Simulation summary

* BaSrZnAl (R3m, rhombohedral): r²SCAN+rVV10 Al-site V_zz 0.78 ×10²¹ V/m², Al-site field-gradient asymmetry parameter 0.00, modulus of the aluminum nuclear quadrupole coupling e²Qq/h 2.76 MHz, position of the highest-frequency peak in the aluminum NQR spectrum 0.828 MHz
* Tl3InCr2Se6 (C2/m): r²SCAN+rVV10 In-site V_zz -2.70 ×10²¹ V/m², In-site field-gradient asymmetry parameter 0.95, modulus of the indium nuclear quadrupole coupling e²Qq/h 50.4 MHz, position of the highest-frequency peak in the indium NQR spectrum 7.75 MHz, Cr-site V_zz 0.66 ×10²¹ V/m², Cr-site field-gradient asymmetry parameter 0.45
* Co2ZrGe4O12 (P4/nbm, tetragonal): r²SCAN+U Co-site V_zz 11.2 ×10²¹ V/m², Co-site field-gradient asymmetry parameter 0.51, modulus of the cobalt nuclear quadrupole coupling e²Qq/h 114 MHz, position of the highest-frequency peak in the cobalt NQR spectrum 23.7 MHz, Zr-site V_zz 8.74 ×10²¹ V/m², Zr-site field-gradient asymmetry parameter 0.00
* MgPdAl (Imma, orthorhombic): r2SCAN Mg-site V_zz -0.58 ×10²¹ V/m², Mg-site field-gradient asymmetry parameter 0.99, modulus of the magnesium nuclear quadrupole coupling e²Qq/h 2.79 MHz, position of the highest-frequency peak in the magnesium NQR spectrum 0.739 MHz, Pd-site V_zz -8.28 ×10²¹ V/m², Pd-site field-gradient asymmetry parameter 0.02
* Cs2AgI3 (Pnma): r²SCAN+rVV10 Ag-site V_zz -2.30 ×10²¹ V/m², Ag-site field-gradient asymmetry parameter 0.74
* Cs2AuVS4 (Fddd, orthorhombic): r²SCAN+rVV10 Cs-site V_zz -6.99 ×10²¹ V/m², Cs-site field-gradient asymmetry parameter 0.84, modulus of the cesium nuclear quadrupole coupling e²Qq/h 0.580 MHz, position of the highest-frequency peak in the cesium NQR spectrum 0.115 MHz, V-site V_zz -0.65 ×10²¹ V/m², V-site field-gradient asymmetry parameter 0.52
* Sr2CaPd2 (Immm, orthorhombic): r2SCAN Sr-site V_zz 1.70 ×10²¹ V/m², Sr-site field-gradient asymmetry parameter 0.49, modulus of the strontium nuclear quadrupole coupling e²Qq/h 12.5 MHz, position of the highest-frequency peak in the strontium NQR spectrum 2.05 MHz, Ca-site V_zz 4.86 ×10²¹ V/m², Ca-site field-gradient asymmetry parameter 0.42
* AgCuF4 (C2/c, monoclinic): r²SCAN+U Ag-site V_zz -23.2 ×10²¹ V/m², Ag-site field-gradient asymmetry parameter 0.26, Cu-site V_zz -21.6 ×10²¹ V/m², Cu-site field-gradient asymmetry parameter 0.08, modulus of the copper nuclear quadrupole coupling e²Qq/h 115 MHz, position of the highest-frequency peak in the copper NQR spectrum 57.4 MHz
* Ni2FeGa (P4/mmm, tetragonal): r2SCAN Ga-site V_zz 1.64 ×10²¹ V/m², Ga-site field-gradient asymmetry parameter 0.00, modulus of the gallium nuclear quadrupole coupling e²Qq/h 6.79 MHz, position of the highest-frequency peak in the gallium NQR spectrum 3.40 MHz
* SrMg2Ga6 (Immm): r2SCAN Sr-site V_zz 4.20 ×10²¹ V/m², Sr-site field-gradient asymmetry parameter 0.41, modulus of the strontium nuclear quadrupole coupling e²Qq/h 31.0 MHz, position of the highest-frequency peak in the strontium NQR spectrum 5.09 MHz, Mg-site V_zz -0.85 ×10²¹ V/m², Mg-site field-gradient asymmetry parameter 0.23
* Y4Pd2Zn (R-3m, rhombohedral): r2SCAN Pd-site V_zz 0.23 ×10²¹ V/m², Pd-site field-gradient asymmetry parameter 0.00, modulus of the palladium nuclear quadrupole coupling e²Qq/h 3.70 MHz, position of the highest-frequency peak in the palladium NQR spectrum 1.11 MHz, Zn-site V_zz 0.29 ×10²¹ V/m², Zn-site field-gradient asymmetry parameter 0.00
* Ti2V3Al3 (Pmmm, orthorhombic): r2SCAN Ti-site V_zz -1.86 ×10²¹ V/m², Ti-site field-gradient asymmetry parameter 0.83, modulus of the titanium nuclear quadrupole coupling e²Qq/h 11.1 MHz, position of the highest-frequency peak in the titanium NQR spectrum 2.20 MHz
* Ti3CO3 (P2_1/m, monoclinic): r2SCAN C-site V_zz 0.25 ×10²¹ V/m², C-site field-gradient asymmetry parameter 0.76
* Ag2CuSbS4 (I-42m): r2SCAN Sb-site V_zz 1.01 ×10²¹ V/m², Sb-site field-gradient asymmetry parameter 0.00, modulus of the antimony nuclear quadrupole coupling e²Qq/h 13.3 MHz, position of the highest-frequency peak in the antimony NQR spectrum 3.98 MHz, S-site V_zz 17.4 ×10²¹ V/m², S-site field-gradient asymmetry parameter 0.28
* Mo3AlB4 (Pmmm, orthorhombic): r2SCAN Al-site V_zz -0.23 ×10²¹ V/m², Al-site field-gradient asymmetry parameter 0.54, modulus of the aluminum nuclear quadrupole coupling e²Qq/h 0.804 MHz, position of the highest-frequency peak in the aluminum NQR spectrum 0.229 MHz
* La2Rh2Cu (Immm, orthorhombic): r2SCAN Cu-site V_zz 7.38 ×10²¹ V/m², Cu-site field-gradient asymmetry parameter 0.40, modulus of the copper nuclear quadrupole coupling e²Qq/h 39.3 MHz, position of the highest-frequency peak in the copper NQR spectrum 20.2 MHz
* AuInSn2 (Cmcm): r2SCAN In-site V_zz -7.35 ×10²¹ V/m², In-site field-gradient asymmetry parameter 0.79, modulus of the indium nuclear quadrupole coupling e²Qq/h 137 MHz, position of the highest-frequency peak in the indium NQR spectrum 21.7 MHz, Sn-site V_zz 4.68 ×10²¹ V/m², Sn-site field-gradient asymmetry parameter 0.35
* Y6SnTe5 (C2/m, monoclinic): r²SCAN+rVV10 Sn-site V_zz -0.19 ×10²¹ V/m², Sn-site field-gradient asymmetry parameter 0.50
* Y5Mg4Ag (P4/mmm, tetragonal): r2SCAN Ag-site V_zz -3.41 ×10²¹ V/m², Ag-site field-gradient asymmetry parameter 0.00
* Cs2Li2CaI6 (C2/m, monoclinic): r²SCAN+rVV10 Cs-site V_zz -1.28 ×10²¹ V/m², Cs-site field-gradient asymmetry parameter 0.39, modulus of the cesium nuclear quadrupole coupling e²Qq/h 0.106 MHz, position of the highest-frequency peak in the cesium NQR spectrum 0.022 MHz, Li-site V_zz 0.21 ×10²¹ V/m², Li-site field-gradient asymmetry parameter 0.01
* Rh4PdPt2 (R-3m): r2SCAN Pd-site V_zz 4.11 ×10²¹ V/m², Pd-site field-gradient asymmetry parameter 0.00, modulus of the palladium nuclear quadrupole coupling e²Qq/h 65.6 MHz, position of the highest-frequency peak in the palladium NQR spectrum 19.7 MHz
* Nb6Mo5Ga (Immm): r2SCAN Ga-site V_zz 0.74 ×10²¹ V/m², Ga-site field-gradient asymmetry parameter 0.30, modulus of the gallium nuclear quadrupole coupling e²Qq/h 3.05 MHz, position of the highest-frequency peak in the gallium NQR spectrum 1.55 MHz
* MnPt2Zn (I4/mmm, tetragonal): r2SCAN Mn-site V_zz -2.07 ×10²¹ V/m², Mn-site field-gradient asymmetry parameter 0.00, modulus of the manganese nuclear quadrupole coupling e²Qq/h 16.5 MHz, position of the highest-frequency peak in the manganese NQR spectrum 4.95 MHz, Zn-site V_zz -1.40 ×10²¹ V/m², Zn-site field-gradient asymmetry parameter 0.00
* ZrV3C (Pnma): r2SCAN Zr-site V_zz -1.94 ×10²¹ V/m², Zr-site field-gradient asymmetry parameter 0.78, modulus of the zirconium nuclear quadrupole coupling e²Qq/h 8.24 MHz, position of the highest-frequency peak in the zirconium NQR spectrum 2.26 MHz, C-site V_zz -0.39 ×10²¹ V/m², C-site field-gradient asymmetry parameter 0.57